Computed values

At the r2SCAN level, LaPt2Cu [R-3m, #166] shows a calculated E_g of 0.00 eV. According to r2SCAN, Ag2Au8Si [Imm2, #44] has a calculated E_g of 0.00 eV.